DFT results

With r2SCAN meta-GGA, we obtain for Ni9Si (Cmmm) an electron mean free path–resistivity product λρ_0 of 8.8 10⁻¹⁶ Ω m², a (ρλ)_min (best transport axis) of 7.5 10⁻¹⁶ Ω m², a worst-axis ρλ product of 12.9 10⁻¹⁶ Ω m² and a signed spin polarisation of the current (majority +, minority −) of 38 %.